Computed values

Task: estimate the DFT (r2SCAN) result for triclinic ZnSnF4 [P-1].
Answer: ratio of bulk to shear moduli (K/G) 1.27, speed of longitudinal sound waves 3.72 km/s, shear wave velocity 2.30 km/s, average sound speed v_avg 2.54 km/s, ΘD 317 K and κL,min 0.81 W/m·K

Q: What does DFT (PBEsol) give for rhombohedral Be3Cd2Zn2Te7 [R3m]?
A: The elastic Debye temperature θD is 229.1 K.

Q: What does DFT (r2SCAN) give for silicon at the arsenic position in hexagonal CeNiAs [P-6m2] (1 in 8) (remark: doubtful: it includes the strain energy of another functional's geometry)?
A: The substitution energy is 1.05 eV.

Task: estimate the DFT (r2SCAN) result for tetragonal Sc2MgGa [P4/mmm].
Answer: shear elastic modulus 34.0 GPa, Young's modulus (Y) 87.1 GPa, Poisson coefficient 0.28, density ρ 3.74 g cm⁻³, modulus of hydrostatic compression 66.3 GPa and universal elastic anisotropy (AU) 5.8

Task: estimate the DFT (r2SCAN) result for orthorhombic Sc2Pt4InSi [Amm2].
Answer: interband contribution to ε2 at 0.5 eV 31, interband contribution to ε2 at 0.75 eV 22, interband contribution to ε2 at 1 eV 21, interband contribution to ε2 at 1.25 eV 27, interband contribution to ε2 at 1.5 eV 28 and interband contribution to ε2 at 2 eV 19

Task: estimate the DFT (r2SCAN) result for Sc2HfFe9 [R-3m].
Answer: C11 240 GPa, C12 82.9 GPa, C13 78.1 GPa, C33 259 GPa, C44 67.3 GPa and C14 7.7 GPa

Q: What does DFT (r2SCAN) give for hexagonal Zr6NiGa2 [P-62m] (at 4 GPa)?
A: The lowest ω_opt(Γ) (< 0 if imaginary) is 110.3 cm^-1.

Q: What does Eliashberg theory (on r2SCAN's linear response, with PBEsol's spin-orbit correction) give for trigonal Zr3Ni2CuSn3 [P3m1] (spin-orbit: if heavy)?
A: The r2SCAN superconducting transition temperature from isotropic Eliashberg theory including any spin-orbit correction is 0.0 K, the r2SCAN superconducting critical temperature from the anisotropic Eliashberg equations with any spin–orbit coupling (SOC) correction applied is 0.0 K, the electron-phonon mass enhancement parameter λ at the r2SCAN level, after any spin-orbit coupling correction is 0.20, the ω_log (r2SCAN, with any SOC correction) is 18.7 meV, the linear specific heat coefficient γel (r2SCAN, incl. any SOC correction) is 8.02 mJ/(mol K²) and the λ⟨ω²⟩ is 84 meV².

Q: What does HSE06 with spin–orbit coupling give for electrons in Ba2MgB6O12 [R-3]?
A: The largest ratio of power factor to scattering time at 300 K with a thermopower of at least 100 μV/K in magnitude is 3.1 ×10¹⁰ W/(m K² s), the largest ratio of power factor to scattering time at 600 K with a thermopower of at least 100 μV/K in magnitude is 8.2 ×10¹⁰ W/(m K² s) and the largest ratio of power factor to scattering time at 900 K with a thermopower of at least 100 μV/K in magnitude is 18 ×10¹⁰ W/(m K² s).

Q: What does r2SCAN with spin–orbit coupling give for free holes in orthorhombic BaCaZnSb2 [Cmc2_1] (remark: The undoped crystal's own electrons and holes change the coefficient by 10 μV/K or more up to 10¹⁸ per cm³ at 300 K, up to 10¹⁹ at 600 K and up to 10¹⁹ at 900 K, and the second set's often at heavier doping and lower temperature too. Those values, of which some even have their sign reversed, hang on the gap, and on giving electrons and holes the same relaxation time. r2SCAN usually makes a gap too narrow. HSE06 gives these bands a gap of 0.36 eV)?
A: The maximum power factor divided by relaxation time at 300 K is 3.8 ×10¹⁰ W/(m K² s), the maximum power factor divided by relaxation time at 600 K is 12 ×10¹⁰ W/(m K² s) and the maximum power factor divided by relaxation time at 900 K is 21 ×10¹⁰ W/(m K² s).

Q: What does DFT (r2SCAN) give for rhombohedral Sc4CoCu2Zn [R-3m]?
A: The C11 is 159 GPa, the C12 is 62.3 GPa, the C13 is 50.9 GPa, the C33 is 163 GPa, the C44 is 46.9 GPa and the C14 is -9.5 GPa.

Q: What does r2SCAN+rVV10 give for triclinic CrMoTe4 [P1]?
A: The formation energy from the elements is -0.24 eV atom⁻¹.

Q: What does DFT (r2SCAN) give for orthorhombic Nb15Mo [Cmmm]?
A: The average partial charge on niobium by Bader partitioning is 0.05 e and the average partial charge on molybdenum by Bader partitioning is -0.75 e.

Task: estimate the DFT (r2SCAN) result for hexagonal HfTaMn4 [P-6m2].
Answer: principal EFG component Vzz at the Hf site -4.54 ×10²¹ V/m², EFG asymmetry parameter η at the Hf site 0.37, Hf quadrupolar coupling constant CQ (absolute value) 370 MHz, highest nuclear quadrupole resonance frequency of hafnium 78.2 MHz, principal EFG component Vzz at the Ta site -11.3 ×10²¹ V/m² and EFG asymmetry parameter η at the Ta site 0.28

Task: estimate the r2SCAN with spin–orbit coupling result for cubic Ba2AuAs [Fm-3m] (remark: The undoped crystal's own electrons and holes change the coefficient by 10 μV/K or more up to 10¹⁸ per cm³ at 600 K and up to 10¹⁹ at 900 K, and the second set's often at heavier doping and lower temperature too. Those values hang on the gap, and on giving electrons and holes the same relaxation time. r2SCAN usually makes a gap too narrow. HSE06 gives these bands a gap of 0.86 eV).
Answer: intrinsic carrier concentration ni at T = 600 K 5.9e+16 cm^-3 and intrinsic carrier concentration ni at T = 900 K 1.5e+18 cm^-3

Task: estimate the PBEsol, at the ground state's structure result for LaMgBePN4 [P1] (site: La2).
Answer: estimated energy separation from the Ce³⁺ 5d state to the conduction band minimum 0.30 eV